| crystal | space group | system | method | result |
|---|---|---|---|---|
| cubic Ar(100)/cubic CaSe(100) interface | - | - | r2SCAN+rVV10 | ideal work of separation (W$_{sep}$) 0.11 J/m^2; closest atomic contact across the interface 3.45 Å; interface dipole (ID) -0.08 eV |
| Pd4Au3In4 | Immm | - | r2SCAN meta-GGA | unscreened plasma energy of the conduction electrons 5.38 eV; minimum unscreened plasma energy over polarizations 4.85 eV; localized surface plasmon resonance quality factor −ε$_{1}$/ε$_{2}$ at 633 nm 0.75; opaque-surface solar absorptance α$_{sol}$ 31 %; fraction of daylight transmitted by a 10-nm-thick film 32 %; hyperbolic window width 0.00 eV |
| Ca8Bi3Sb3 | C2 | - | r2SCAN+rVV10 | average volume per atom 30.7 Å^3/atom |
| Ba$_{9}$Sc$_{2}$Si$_{6}$O$_{24}$ | R-3, #148 | - | r2SCAN, harmonic | r2SCAN frequency of the lowest optical mode at Γ (negative values denote imaginary frequencies) 50 cm-1; frequency of the top phonon branch at Γ at the r2SCAN level, ignoring LO-TO splitting 1007 cm-1; lowest cell-doubling phonon frequency (r2SCAN, negative if imaginary) 34 cm-1; largest-magnitude imaginary frequency in the r2SCAN phonon spectrum (shown as negative, 0 if none) 0 cm-1; ω$_{max}$ (r2SCAN) 1062 cm-1; average phonon frequency (r2SCAN) 374 cm-1 |
| MgSiAsP | I2$_{1}$2$_{1}$2$_{1}$, #24 | H$_\text{i}$, under the most favorable growth conditions for the defect | r2SCAN with HSE06 band edges | formation energy at the VBM for charge state +1 0.44 eV; formation energy at the VBM for charge state -1 3.10 eV |
| scandium oxide fluoride | Pmmn, #59 | - | r2SCAN+rVV10 | E$_{hull}$ 63 meV per atom; E$_{coh}$ per atom 6.72 eV/atom; ρ 3.86 g/cc |
| Tl2O2ClBr | Pmm2 | sheet, 3 layers | rVV10 | cleaving energy 0.30 J/m^2 |
| TaNi | P2$_{1}$/m, #11 | - | r2SCAN meta-GGA | polycrystalline shear wave velocity 2.215 km/s; Debye temperature from elastic constants 307.5 K |
| Ra(H2S)(SH)2 | Pmc21 | - | r2SCAN+rVV10 | EFG tensor eigenvalue V$_{zz}$ for Ra 15.4 ×10²¹ V/m²; (V$_{xx}$ − V$_{yy}$)/V$_{zz}$ at the Ra site 0.81 |
| C$_{32}$H$_{26}$N$_{2}$O$_{2}$S$_{4}$ | P-1, #2 | - | r2SCAN+rVV10 | second-order elastic constant C$_{44}$ 5.3 GPa; second-order elastic constant C$_{55}$ 6.2 GPa; second-order elastic constant C$_{66}$ 6.4 GPa; second-order elastic constant C$_{14}$ -1.0 GPa; second-order elastic constant C$_{15}$ 1.4 GPa; second-order elastic constant C$_{16}$ -4.7 GPa |
| K$_{2}$Ta$_{3}$Cl$_{9}$ | C2/m, #12 | - | r2SCAN+rVV10 | hole effective mass at 13° from the a* axis 5.0 m₀; m$_{h}$* along b 5.9 m₀; effective hole mass along a direction tilted 13° from the c axis 18 m₀ |
| SrCaCu | C2/m, #12 | - | r2SCAN meta-GGA | second-order elastic constant C$_{46}$ -0.4 GPa |